Calculations on CoIrO₄ in Cmmm, orthorhombic with r2SCAN+U yield a magnetisation of 0.36 T and a spin polarisation at Fermi level of -58 %.
With DFT-r2SCAN, we obtain for Cs₂Ac₂PuO₆ in C2/m, monoclinic a magnetisation of 0.18 T.
Calculations on Sc₂VGaC in P4/mmm, tetragonal with DFT-r2SCAN yield a magnetisation of 0.26 T and a spin polarisation at Fermi level of 17 %.